Simulation summary

tetragonal NiPdPt2Co2 [P4mm] was studied in EAM (force field), where its volume of the unit cell (6 atoms) equals 77.38 Å³.
Within SevenNet-0 (machine-learned potential), orthorhombic HfLaNO2 [Pmma] is found to have a cell volume V of 142.3 Å³ and a number of formula units Z of 2.
tetragonal Ni2CdO4 [I4_1/amd] was studied in r2SCAN+U, where its cell volume equals 307.4 Å³ and its number of formula units Z equals 4.
AlB2-type NbB2 [P6/mmm] was studied in PBEsol, where its unit cell volume (Z = 1) equals 27.28 Å³.
Within r2SCAN, Nb3HfO8 [Imm2] is found to have a conventional cell volume of 577.6 Å³ and a number of atoms in the cell of 48.
monoclinic GaInLi2S4 [Pc] was studied in r2SCAN+rVV10, where its conventional cell volume equals 338.1 Å³ and its number of formula units Z equals 2.
zinc-blende SiGe was studied in vdW-DF-cx, where its unit cell volume equals 175.5 Å³ and its number of formula units Z equals 4.
Within r2SCAN+rVV10, antifluorite Li2Po is found to have a unit cell volume of 297.6 Å³ and a number of atoms in the cell of 12.
orthorhombic NiCoCr [Imm2] was studied in r2SCAN, where its unit cell volume (Z = 2) equals 67.74 Å³.
tetragonal C4H8I4Sn [P-42_1c] was studied in MACE-MPA-0+D3(BJ) (machine-learned potential) (remark: doubtful: it relaxed to a cell whose proportions differ from the given one's by over 8%), where its volume of the conventional unit cell (Z = 2) equals 626.2 Å³.
Within r2SCAN, orthorhombic Pt2ThSi [Cmcm] is found to have a conventional cell volume of 311.4 Å³, a number of formula units Z of 4 and a volume per atom of 19.46 Å³.
Within r2SCAN+rVV10, tetragonal In3AuP2Te2 [P-4m2] is found to have a volume of the unit cell (Z = 1) of 231.8 Å³ and a volume per atom of 28.98 Å³.
MgCo2O4 [Pmmn] was studied in PBE, where its conventional cell volume equals 273.9 Å³ and its number of atoms in the cell equals 28.
Within r2SCAN, Ti2GeO2 [Pmmn] is found to have a volume of the conventional unit cell (Z = 6) of 350.1 Å³.
tetragonal Bi2La2O4I3Br [I4mm] was studied in rev-vdW-DF2, where its volume of the conventional unit cell equals 594.2 Å³ and its number of formula units Z equals 2.
Within LDA, tetragonal GeYSbSe4 [I-4m2] is found to have a conventional cell volume (Z = 2) of 351.9 Å³.